Calculated properties

Pb2DyNa in P4/mmm by GGA-PBEsol => thermal pressure coefficient at room temperature (PBEsol) 2.49 MPa/K, adiabatic compression heating coefficient at room temperature calculated with PBEsol 14.1 K/GPa
Ru2LaP2 in I4/mmm by GGA-PBEsol => thermal pressure coefficient at room temperature (PBEsol) 1.84 MPa/K
Ru2PmP2 in I4/mmm by GGA-PBEsol => thermal pressure coefficient at room temperature (PBEsol) 4.22 MPa/K, PBEsol magnitude of the mean linear thermal expansivity at room temperature 9.3 ppm/°C
ZnSnB2O6 in R-3 by GGA-PBEsol => thermal pressure coefficient at room temperature (PBEsol) 3.13 MPa/K, PBEsol magnitude of the mean linear thermal expansivity at room temperature 7.0 ppm/°C
PtTh2Ge2 in P6_3mc by GGA-PBEsol => thermal pressure coefficient at room temperature (PBEsol) 3.08 MPa/K, PBEsol magnitude of the thermal pressure coefficient αK_T at room temperature 3.08 MPa/K
TiP-type zirconium monophosphide by GGA-PBEsol => thermal pressure coefficient at room temperature (PBEsol) 3.04 MPa/K, PBEsol magnitude of the mean linear thermal expansivity at room temperature 7.0 ppm/°C